LiCa₂Zn (Pmma)
functional: DFT (r2SCAN)
ρ_calc: 2.17 g/cm³
energy relative to the most stable decomposition products: 34 meV/atom
E_coh: 1.91 eV per atom
D(E_F): 0.79 per eV per atom

CsTlF₃ (Fm3̄m)
functional: DFT (r2SCAN)
ρ_calc: 5.96 g/cm³
energy relative to the most stable decomposition products: -15 meV/atom
E_coh: 3.52 eV per atom

Tl₄GeO₄ (I4̄)
functional: DFT (r2SCAN)
largest principal effective mass of holes: 1.76 m₀
vertical energy spacing from the valence band edge to the next band below: 0.70 eV
minimum interband spacing to the next-higher band over near-edge electron states: 0.57 eV
minimum energy spacing between the highest and second-highest valence bands near the band edge: 0.44 eV
energy of the lowest opposite-spin conduction state above the conduction band minimum: 0.00 eV
splitting between the spin-up and spin-down valence band maxima: 0.00 eV

PdAuAl₄ (I4₁/amd)
functional: r²SCAN, for the best-conducting or the mean polarisation
lowest plasmon energy for the most conductive or the average polarisation: 2.54 eV

strontium iodide (SrI₂) (Fm3̄m)
functional: r²SCAN+rVV10
lowest optical phonon frequency at Γ: 88 cm-1
top of the phonon spectrum at Γ with the LO–TO correction applied: 138 cm-1
minimum eigenvalue of the static dielectric tensor: 8.59

GaAs–GaP alloy (50% GaP) doped with Zn to 10^19.3 cm⁻³, grown at 1000 °C, anion share 0.6 and a hydrogen partial pressure of 10^−1 bar, with a post-growth anneal at 475 °C
functional: VASP (PBEsol with hybrid band edges)
log10 of the hole concentration in cm⁻³: 19.30
acceptor level above the valence band maximum: 0.0337 eV
supersaturation of the dopant: -0.351 eV

CsZnBrCl3 (P1)
functional: DFT (r2SCAN)
computed E_gap: 2.49 eV

LiMnVO₄ (Cmcm)
functional: r²SCAN+U
ρ_calc: 3.71 g/cm³

hexagonal close-packed zinc, +1.5% biaxial strain in the (11-20) plane
functional: DFT (LDA)
near-Fermi-level density of states (DOS, window half-width ≈ 0.2 eV): 0.201 states/eV per atom
average band velocity magnitude at E_F: 14.26 10⁵ m/s
strain energy per atom: 3.766 meV/atom
half-trace of the in-plane stress tensor (compression negative): 2.917 GPa

TaZrC₂ (P4/mmm)
functional: DFT-PBEsol
basal-plane resistivity due to electron-phonon scattering at 300 K: 18.19 uOhm cm
phonon-limited electrical resistivity ρ_c at 300 K: 14.49 uOhm cm
electron-phonon coupling constant λ: 0.580
mean free path of electrons at 300 K: 6.338 nm

TlIF₆ (R3)
functional: DFT (r2SCAN)
E_form: -1.73 eV per atom

RhRu3 (P-6m2)
functional: DFT-PBEsol
ρ_calc: 12.61 g/cm³
mean NN distance: 2.622 Å
unit-cell parameter a: 2.689 Å
lattice constant c: 8.536 Å
average nearest-neighbor distance at the 12-coordinate Rh site: 2.682 Å

AgCu₂Ge (Fm3̄m)
functional: DFT (LDA)
E_form: 0.09 eV per atom

Li₂BeSbH (R3m)
functional: hybrid DFT (HSE06)
E_form: -0.30 eV per atom

Sr2NiTaO6 (C2/c), u: 12.0, double counting: following, kelvin: 600
functional: PBEsol+DMFT at 600 K with U = 12 eV
smaller of the magnetic-ion shares of the valence and conduction band edge states in DMFT, taken as 0 when no gap exists or a wide band sets it: 0.0 %

LiH₅TeO₆ (Pc)
functional: r²SCAN+rVV10
ρ_calc: 3.67 g/cm³
energy relative to the most stable decomposition products: 7 meV/atom
E_coh: 3.78 eV per atom